formula; space group; method; remark; calculated band gap Eg [eV]
Ba2HIO6; Cm; HSE06; -; 4.24
KSr2Ta3O9; P63/mmc; r²SCAN; without spin-orbit coupling; 0.12
Cs3KSn4P4; P63mc; HSE06; -; 1.10
Fr2PI3Br2; Cm; HSE06; -; 2.83
CsLi3TiS4; P-1; HSEsol; -; 3.42
stannite Ag2CdGeSe4; -; HSE06; -; 0.88
PbMgZn2Se2Te2; Cm; v2-sregTM; -; 1.20
LiSr2AsO; P4/mmm; HSE06; -; 0.54